Formula	Space group	Method	Result
BN	Fmm2	r2SCAN+rVV10	unit-cell volume (Z = 4) 71.20 Å³
CoCuSn8	C222	GGA-PBEsol	unit-cell volume (20 atoms) 449.0 Å³
La2Cu4ZnGa3	No. 115	r²SCAN	unit-cell volume (Z = 1) 182.7 Å³
C7H6BrN3O4S2	No. 1	SevenNet-l3i5+D3(BJ) (machine-learned potential)	unit-cell volume (23 atoms) 261.3 Å³; volume per atom 11.36 Å³